Within r²SCAN+rVV10, Fr2AgSbBr6 in Fm-3m is found to have a highest NQR line (Br) of 115 MHz. Within r²SCAN+rVV10, Cs2CaGeBr6 in Fm-3m is found to have a highest NQR line (Br) of 65.5 MHz.